Calculations on Al replacing Hf neighboring Ti replacing Hf (Al_Hf–Ti_Hf) in m-HfO₂ with PBE0 yield a binding energy Eb (Al_Hf⁰ + Ti_Hf⁰ ⇌ (Al_Hf–Ti_Hf)⁰, positive means attraction) of 0.16 eV, a binding energy Eb (Al_Hf¹⁻ + Ti_Hf⁰ ⇌ (Al_Hf–Ti_Hf)¹⁻, positive means attraction) of 0.13 eV, a binding energy Eb (Al_Hf¹⁻ + Ti_Hf¹⁻ ⇌ (Al_Hf–Ti_Hf)²⁻, positive means attraction) of -0.12 eV and a binding energy Eb (Al_Hf¹⁻ + Ti_Hf²⁻ ⇌ (Al_Hf–Ti_Hf)³⁻, positive means attraction) of -0.20 eV.
Calculations on a substitutional B impurity neighboring a substitutional Ge impurity (B_Si–Ge_Si) in diamond cubic Si with DFT-HSE06 yield a binding energy Eb (EF at the VBM, positive means attraction) of -0.02 eV, a binding energy Eb (EF at midgap, positive means attraction) of -0.02 eV, a binding energy Eb (EF at the CBM, positive means attraction) of -0.02 eV and a binding energy Eb (neutral pair from neutral constituents, positive means attraction) of -0.02 eV.
With DFT-HSE06, we obtain for F on O's site next to Mg on Zn's site in InGaZnO4 (P2/m) (an ordered alloy) a binding energy Eb (EF at the VBM, positive means attraction) of 0.08 eV, a binding energy Eb (EF at midgap, positive means attraction) of 0.08 eV, a binding energy Eb (EF at the CBM, positive means attraction) of 0.08 eV and a binding energy Eb (neutral pair from neutral constituents, positive means attraction) of 0.08 eV.
Calculations on F on O's site next to interstitial H in rutile GeO2 (P42/mnm) with DFT-HSE06 yield a binding energy Eb (F_O¹⁺ + Hᵢ¹⁺ ⇌ (F_O–Hᵢ)²⁺, positive means attraction) of -0.29 eV.